r2SCAN+rVV10 predicts that amorphous Bi2O3-Ta2O5 (39 mol% Ta2O5, balance Bi2O3) (remark: a learned potential made the glass) has a vibrational entropy at room temperature of 3.07 k_B per atom and a zero-point vibrational energy of 58.6 meV per atom.

r²SCAN predicts that ReGa3 (P42/mnm) has an energy above hull (E_hull) of 40 meV per atom, a crystal binding energy relative to isolated atoms of 4.11 eV per atom, a total density of states (TDOS) at EF of 0.53 per eV per atom, a γ_bare of 4.96 mJ/(mol K²), a ρ of 8.92 g/cm3 and an energy of formation including the spin-orbit interaction of -0.082 eV per atom.

r²SCAN gives EuIrSi3 (#107) a constant-volume heat capacity (Cv, 50 K) of 29.5 J/(mol K), a constant-volume heat capacity (Cv, 100 K) of 65.5 J/(mol K), a constant-volume heat capacity (Cv, 200 K) of 100.5 J/(mol K), a constant-volume heat capacity (Cv, 298 K) of 112.0 J/(mol K), a constant-volume heat capacity (Cv, 600 K) of 121.5 J/(mol K) and a constant-volume heat capacity (Cv, 1000 K) of 123.5 J/(mol K).

r²SCAN gives InScSn (#63) an energy above hull (E_hull) of 11 meV per atom, a crystal binding energy relative to isolated atoms of 3.71 eV per atom, a total density of states (TDOS) at EF of 0.52 per eV per atom, a γ_bare of 3.69 mJ/(mol K²), a ρ of 6.65 g/cm3 and an energy of formation including the spin-orbit interaction of -0.479 eV per atom.

r2SCAN+rVV10 gives amorphous Al0.67Sc0.33O1.5 (remark: a learned potential made the glass) a vibrational entropy at room temperature of 1.73 k_B per atom and a zero-point vibrational energy of 84.2 meV per atom.

PBEsol+DMFT gives Ni2Sb2Sr (#164) a Sommerfeld coefficient of 8.420 mJ/(mol K²).

r²SCAN predicts that IrRu5Zr6 (#71) has an energy above hull (E_hull) of 17 meV per atom, a crystal binding energy relative to isolated atoms of 6.81 eV per atom, a total density of states (TDOS) at EF of 0.40 per eV per atom, a γ_bare of 11.4 mJ/(mol K²), a ρ of 9.91 g/cm3 and an energy of formation including the spin-orbit interaction of -0.745 eV per atom.

r2SCAN+rVV10, harmonic, at constant volume predicts that Bi8Mo7S12Se14 (#143) has a r2SCAN harmonic phonon heat capacity at 298 K of 931 J/(mol K).